Hf₆NiBi₂ (P6̄2m) | LDA | volume of the conventional unit cell (9 atoms): 182.4 Å³ | volume per atom: 20.27 Å³